First-principles data

Calculations on SrTiO$_3$(100) [Pm$\bar{3}$m] on C(100) [Fd$\bar{3}$m] with r2SCAN+rVV10 yield a minimum distance across the interface d$_{min}$ of 1.41 Å.
Calculations on HfC(100) [Fm$\bar{3}$m] on ZnF$_2$(100) [P4$_2$/mnm] with r2SCAN+rVV10 yield a minimum distance across the interface d$_{min}$ of 2.00 Å and a dipole potential step across the interface of -0.948 eV.
With r2SCAN+rVV10, we obtain for MoTe$_2$(001) [P2$_1$/m] on InAs(110) [F$\bar{4}$3m] a minimum distance across the interface d$_{min}$ of 3.57 Å and a dipole potential step across the interface of -0.0619 eV.
Calculations on P4/mmm MnPt(101) on Ibam SiSe2(100) with r2SCAN+rVV10 yield a minimum distance across the interface d$_{min}$ of 2.33 Å and a dipole potential step across the interface of 0.14 eV.
Calculations on Co(0001) [P6$_3$/mmc] on MgO$_2$H$_2$(0001) [P$\bar{3}$m1] with r2SCAN+rVV10 yield a minimum distance across the interface d$_{min}$ of 2.40 Å and a dipole potential step across the interface of 1.12 eV.
Calculations on Co(0001) [P6$_3$/mmc] on HfO$_2$(101) [P4$_2$/nmc] with r2SCAN+rVV10 yield a minimum distance across the interface d$_{min}$ of 2.02 Å and a dipole potential step across the interface of 0.575 eV.
With r2SCAN+rVV10, we obtain for WN(0001) [P$\bar{6}$m2] on MoS$_2$(0001) [R3m], fit 2 a minimum distance across the interface d$_{min}$ of 2.39 Å and a dipole potential step across the interface of 0.333 eV.
Calculations on AuSn(10$\bar{1}$0) [P6$_3$/mmc] on CuInS$_2$(101) [I$\bar{4}$2d] with r2SCAN+rVV10 yield a minimum distance across the interface d$_{min}$ of 2.51 Å and a dipole potential step across the interface of -0.88 eV.
With r2SCAN+rVV10, we obtain for SiO$_2$(001) [I$\bar{4}$2d] on CsH(100) [Fm$\bar{3}$m] a minimum distance across the interface d$_{min}$ of 1.47 Å.
With r2SCAN+rVV10, we obtain for Fm-3m PaAs(100) on F-43m LiAlSi(110) a minimum distance across the interface d$_{min}$ of 2.51 Å and a dipole potential step across the interface of -0.55 eV.
Calculations on P4/mbm Nb3B2(100) on P212121 KAs(001) with r2SCAN+rVV10 yield a minimum distance across the interface d$_{min}$ of 2.18 Å and a dipole potential step across the interface of 2.23 eV.
With r2SCAN+rVV10, we obtain for NiAl(110) [Pm$\bar{3}$m] on RbLuO$_2$(10$\bar{1}$4) [R$\bar{3}$m], fit 3 a minimum distance across the interface d$_{min}$ of 1.80 Å and a dipole potential step across the interface of 2.90 eV.
With r2SCAN+rVV10, we obtain for Rh(111) [Fm$\bar{3}$m] on YAlO$_3$(110) [Pnma], fit 3 a minimum distance across the interface d$_{min}$ of 2.05 Å and a dipole potential step across the interface of 0.968 eV.
Calculations on Fd-3m Ge(111) on Fd-3m Si(111) with r2SCAN+rVV10 yield a minimum distance across the interface d$_{min}$ of 2.39 Å.
Calculations on P63/mcm Hf5Ge3(10-11) on Pnma BaCu2S2(001) with r2SCAN+rVV10 yield a minimum distance across the interface d$_{min}$ of 2.37 Å and a dipole potential step across the interface of -1.60 eV.
With r2SCAN+rVV10, we obtain for ScAl$_3$(110) [Pm$\bar{3}$m] on NaAlF$_4$(010) [Cmcm] a minimum distance across the interface d$_{min}$ of 2.31 Å and a dipole potential step across the interface of 1.61 eV.
Calculations on TbZn(110) [Pm$\bar{3}$m] on BP(110) [F$\bar{4}$3m] with r2SCAN+rVV10 yield a minimum distance across the interface d$_{min}$ of 2.26 Å and a dipole potential step across the interface of -1.92 eV.
With r2SCAN+rVV10, we obtain for I4/mmm In(001) on F-43m GaN(100), fit 2 a minimum distance across the interface d$_{min}$ of 2.20 Å and a dipole potential step across the interface of 0.146 eV.
Calculations on LiH(100) [Fm$\bar{3}$m] on Si(100) [Fd$\bar{3}$m], fit 3 with r2SCAN+rVV10 yield a minimum distance across the interface d$_{min}$ of 1.70 Å and a dipole potential step across the interface of -2.57 eV.
Calculations on CoSn(0001) [P6/mmm] on ZrO$_2$(111) [Fm$\bar{3}$m] with r2SCAN+rVV10 yield a minimum distance across the interface d$_{min}$ of 1.93 Å and a dipole potential step across the interface of 0.26 eV.
With r2SCAN+rVV10, we obtain for Pb(110) [Fm$\bar{3}$m] on CaPtF$_6$(11$\bar{2}$0) [R$\bar{3}$], fit 2 a minimum distance across the interface d$_{min}$ of 2.21 Å and a dipole potential step across the interface of -2.85 eV.
Calculations on Sr$_3$P$_4$(100) [Fdd2] on GeTe(11$\bar{2}$0) [R3m] with r2SCAN+rVV10 yield a minimum distance across the interface d$_{min}$ of 2.40 Å.
With r2SCAN+rVV10, we obtain for Fm-3m TbAs(100) on P42/nmc HfO2(001) a minimum distance across the interface d$_{min}$ of 2.29 Å and a dipole potential step across the interface of 0.02 eV.
Calculations on Ca$_3$SnO(100) [Pm$\bar{3}$m] on SiO$_2$(001) [I$\bar{4}$2d] with r2SCAN+rVV10 yield a minimum distance across the interface d$_{min}$ of 1.61 Å.
Calculations on HfRu(100) [Pm$\bar{3}$m] on Al$_2$O$_3$(100) [C2/m] with r2SCAN+rVV10 yield a minimum distance across the interface d$_{min}$ of 2.34 Å and a dipole potential step across the interface of 1.86 eV.
With r2SCAN+rVV10, we obtain for TaSb$_2$(10$\bar{1}$) [C2/m] on SrS$_2$(100) [I4/mcm] a minimum distance across the interface d$_{min}$ of 2.54 Å and a dipole potential step across the interface of 0.56 eV.
Calculations on Zr$_3$Al$_3$C$_5$(0001) [P6$_3$/mmc] on AlInAs$_2$(112) [P$\bar{4}$m2] [zincblende (110)] with r2SCAN+rVV10 yield a minimum distance across the interface d$_{min}$ of 2.45 Å and a dipole potential step across the interface of -2.16 eV.
With r2SCAN+rVV10, we obtain for NiS(11$\bar{2}$0) [R3m] on BaF$_2$(111) [Fm$\bar{3}$m] a minimum distance across the interface d$_{min}$ of 2.01 Å.
With r2SCAN+rVV10, we obtain for NbIr(101) [P4/mmm] on LaOCl(001) [P4/nmm] a minimum distance across the interface d$_{min}$ of 2.59 Å and a dipole potential step across the interface of 0.637 eV.
Calculations on BaO(100) [Fm$\bar{3}$m] on Si(100) [Fd$\bar{3}$m] with r2SCAN+rVV10 yield a minimum distance across the interface d$_{min}$ of 1.76 Å and a dipole potential step across the interface of -4.10 eV.
With r2SCAN+rVV10, we obtain for Fd-3m Bi2Ru2O7(111) on Fd-3m Ge(111) a minimum distance across the interface d$_{min}$ of 1.82 Å.
Calculations on Fm-3m Pd(111) on P-3m1 Ba5Nb4O15(0001) with r2SCAN+rVV10 yield a minimum distance across the interface d$_{min}$ of 2.40 Å and a dipole potential step across the interface of 2.33 eV.